First-principles data

[DFT (PBE)] monoclinic CuNiS4 [P2/m]: total magnetic moment per formula unit = 0.00 μB
[r2SCAN+rVV10] C5H4CuO4 [P41212]: total magnetic moment per formula unit = 0.00 μB
[r2SCAN meta-GGA] MnP-type GeRh: total magnetic moment per formula unit = 0.00 μB
[r2SCAN meta-GGA] orthorhombic CuSbSe3Sn [Pmn21]: total magnetic moment per formula unit = 0.00 μB
[r2SCAN meta-GGA] trigonal Ba2S6TiV [P-3m1]: total magnetic moment per formula unit = 0.00 μB
[r2SCAN+U] monoclinic MnO4V [Pc]: total magnetic moment per formula unit = 4.00 μB
[r2SCAN+rVV10] rhombohedral AlBr6Na3 [R-3]: total magnetic moment per formula unit = 0.00 μB
[rev-vdW-DF2] ScMnSe3 [C2/m]: total magnetic moment per formula unit = 0.00 μB